Computed values

When VMnCo2As2 (I-42d) is calculated with r2SCAN, the mean atomic volume is 14.0 Å^3/atom.